| crystal | symmetry | case | theory | remark | result |
|---|---|---|---|---|---|
| Mg4MnB10 | No. 191 | - | PBEsol+DMFT at 600 K with a fixed double counting | - | magnetic ions' share of the states at the poorer edge of the gap by DMFT, taken as 0 if there is no gap or a wide band sets it 0.00 %; mean lasting moment of the Mn atoms by DMFT 2.56 μB |
| monoclinic potassium yttrium double tungstate | - | (110)-oriented surface, outermost layer O, subsurface 2 O | r2SCAN | - | surface energy 0.71 J/m² |
| TaW2Mo | Imm2 | neutral Ta vacancy, 36-atom cell, from the pure elements | HSE06 | doubtful: it includes the strain energy of another functional's geometry | formation energy 5.53 eV |
| Bi3W2SbO12 | No. 1 | - | r2SCAN | signs depend on the cell's orientation | piezoelectric stress coefficient (e11) 0.05 C/m²; piezoelectric stress coefficient (e12) -0.34 C/m²; piezoelectric stress coefficient (e13) 0.33 C/m²; piezoelectric stress coefficient (e14) -0.16 C/m²; piezoelectric stress coefficient (e15) -0.14 C/m²; piezoelectric stress coefficient (e16) -3.14 C/m² |
| HoNi4B | No. 191 | - | r2SCAN | - | electron phonon coupling lambda 0.23; three lowest branches share of lambda 16 %; superconducting temperature without 4f moments 0.00 K; superconducting temperature anisotropic without 4f moments 0.00 K; Sommerfeld coefficient with phonon enhancement 6.3 mJ/(K² mol of formula units); states of both spins at Fermi level 0.36 per eV per atom |
| calcium oxide (100)/cubic germanium telluride (100) interface | - | - | r²SCAN+rVV10 | - | work of separation 0.43 J/m²; shortest distance across 3.26 Å; interface dipole -0.75 eV |
| LuFeC2 | Amm2 | double counting: fixed, bands: r2scan, kelvin: 600 | r²SCAN+DMFT at 600 K with a fixed double counting, paramagnetic | - | paramagnet's gap by DMFT 0.0 eV; mass enhancement by DMFT 1.48; electronic heat capacity coefficient γ by DMFT, per formula unit 11.9 mJ/(mol K²); paramagnet's largest lasting local moment along one axis by DMFT 0.44 μB; largest instantaneous local moment along one axis by DMFT 1.75 μB |
| ZrNbMn3Si | No. 164 | double counting: fixed, bands: r2scan, kelvin: 600 | r²SCAN+DMFT at 600 K with a fixed double counting | - | magnetic ions' share of the states at the poorer edge of the gap by DMFT, taken as 0 if there is no gap or a wide band sets it 0.00 % |
| Mg2RuH4 | No. 63 | - | r2SCAN | - | hole mass (along c) 0.28 m_e; hole mass (along b) 0.78 m_e; hole mass (along a) 1.2 m_e |
| Ag2Cu2TiS4 | I-42m | - | PBE0 | - | calculated smallest direct gap 3.517 eV; shear modulus (Hill average) 22.68 GPa; Young's modulus (Hill average) 59.94 GPa; elastic constant C11 93.16 GPa; elastic constant C12 33.91 GPa; elastic constant C13 42.06 GPa |
| Ca3Cr2Ti3O12 | No. 230 | 300 K | r²SCAN+U | - | cubic forces at classical thermal displacements percent of harmonic 15; four phonon percent of heat carrying phonons scattering 4; tunnelling percent of conductivity 21 |
| NiCu | No. 59 | - | r2SCAN | - | nearest neighbours (Ni–Ni) 2.45 Å; nearest neighbours (Ni–Cu) 2.46 Å |
| HgZn5Te6 | No. 21 | - | Stillinger-Weber (force field) | - | volume 29.2 Å³ per atom |
| Pt3Hf on amorphous Al2O3 | - | - | r2SCAN | a learned potential made the glass | work function of the parted electrode 4.56 eV; unrelaxed work of separation 1.70 J/m² |
| huntite-type neodymium gallium borate | - | boron vacancy (V_B), Wyck. 9e, frac. coords 0.44 0 0.5, defect's lowest-energy growth limit | r²SCAN with HSE06 band edges | - | formation energy with Fermi level at valence band top (charge +3) 1.22 eV; formation energy with Fermi level at valence band top (charge +2) 1.44 eV; formation energy with Fermi level at valence band top (charge +1) 2.62 eV; formation energy with Fermi level at valence band top (charge 0) 4.58 eV; formation energy with Fermi level at valence band top (charge -1) 6.56 eV; formation energy with Fermi level at valence band top (charge -2) 9.85 eV |
| HfZr4Ru | No. 12 | - | r2SCAN | - | electrons per atom (filled shells, Hf 5d) 2.9; band centre from the Fermi level (filled shells, Hf 5d) -1.67 eV; electrons per atom (filled shells, Zr 4d) 3.1; band centre from the Fermi level (filled shells, Zr 4d) -1.77 eV; electrons per atom (filled shells, Ru 4d) 7.4; band centre from the Fermi level (filled shells, Ru 4d) -2.56 eV |